Computed values

compound	space group	theory	E_f [eV atom⁻¹]	experiment
MoTaTl2S4	P-6m2	rev-vdW-DF2	-0.80	-
LiNbO3	I4/m	r2SCAN	-2.60	LiNbO3 (hexagonal, R3c): formation enthalpy -1365.2 kJ/mol (298 K)
Ir2ScC2	P-3m1	r2SCAN	-0.24	-
LaCaSi2H2	Amm2	PBEsol	-0.64	-
cesium tin tribromide (CsSnBr3)	P4/mbm	r2SCAN	-1.36	-
V2ScCs3O8	P-3m1	r2SCAN	-2.76	-
PtNp	Cmcm	r2SCAN	-1.07	-
AuRa	P63/mmc	r2SCAN	-0.61	-